* AlCa2O5Ti [Cc]: r2SCAN+U stiffness matrix element C44 78.1 GPa, stiffness matrix element C55 65.8 GPa, stiffness matrix element C66 55.3 GPa, stiffness matrix element C15 -6.7 GPa, stiffness matrix element C25 -17.0 GPa, stiffness matrix element C35 -9.0 GPa
* La4Y3Mg [P4/mmm]: r2SCAN meta-GGA interstitial electron count per f.u. 0.06
* Al8CePd2 [C2/m]: r2SCAN meta-GGA E_f -0.58 eV/atom
* Na6P4O10·4H2O [P-1]: r2SCAN meta-GGA (remark: without LO-TO splitting) highest optical phonon frequency at Γ 3584 cm⁻¹
* EuSi [Cmcm]: r2SCAN meta-GGA imaginary part of the interband dielectric function at 3 eV 11, imaginary part of the interband dielectric function at 5 eV 8.4
* Na2Cu(CO3)2·3H2O [P2_1/c]: HSE06 hybrid DFT calculated band gap Eg 3.95 eV
* ReNClF5 [P21/m]: r2SCAN+rVV10 E above hull 110 meV/atom, crystal binding energy relative to isolated atoms 4.05 eV/atom, mass density 4.48 g/cm3, formation energy E_f calculated with spin–orbit coupling (SOC) -1.722 eV/atom
* Si0.25Ge0.75/Si0.125Ge0.84375Sn0.03125, strained to Si0.25Ge0.75 (001): HSE06+SOC conduction band offset ΔEc (positive if lower in the first layer) 0.045 eV, valence band offset ΔEv (positive if lower in the second layer) -0.202 eV, calculated Eg(first layer) 0.925 eV, calculated Eg(second layer) 0.768 eV